r2SCAN+rVV10 run on LaCuTeSe (space group P2_1/c, No. 14) finished: density = 6.86 g/cc, formation energy with respect to competing phases = -10 meV per atom, E_coh = 4.81 eV per atom
r²SCAN run on Ba2Pt4Ge3Bi (space group P-4m2, No. 115) finished: density of electronic states at εF = 0.47 per eV per atom